Ta2Fe3Ni4 (C2/m)
functional: SevenNet-l3i5 (machine-learned potential)
unit cell volume: 224.1 Å³
number of formula units Z: 2

hexagonal perovskite rubidium nickel chloride
functional: r²SCAN
volume of the unit cell (10 atoms): 249.2 Å³
volume per atom: 24.92 Å³